Simulation summary

Calculations on hcp ruthenium (P63/mmc) ([0001] axis strained uniaxially by +3%) with DFT-r2SCAN yield a lowest q = 0 optical phonon frequency ν_opt (minus sign if imaginary) of 183.8 cm-1. With DFT-HSE06, we obtain for a disordered solid solution of SnSSe (Se fraction 0.625) (Pnma) a theoretical energy band gap of 1.10 eV.